{"formula": "Li31CmPO8Cl15", "sg": "P4mm", "xc": "HSE06", "calculated energy gap [eV]": 2.9}
{"formula": "Zr2ON2", "sg": "P1", "case": "cobalt at the zirconium position, 1a site (0.53, 0.27, 0.33), most favorable growth conditions for the defect", "xc": "r2SCAN with HSE06 band edges", "defect formation energy with EF halfway between the VBM and CBM [eV]": 4.34}
{"formula": "CaCoP (calcium cobalt phosphide)", "sg": "P4/nmm", "xc": "r2SCAN+SOC", "magnetocrystalline anisotropy K [MJ/m³]": -0.31, "E_MAE [meV per magnetic atom]": -0.11, "spin contribution to the magnetization [T]": 0.11}
{"formula": "gamma-Zn3(PO4)2", "case": "neutral oxygen vacancy defect, in the oxygen-rich limit, 4e position at fractional coordinates 0.19, 0.58, 0.14", "xc": "r2SCAN", "unrelaxed formation energy E_f [eV]": 5.36, "net moment change [μ_B]": 0.0}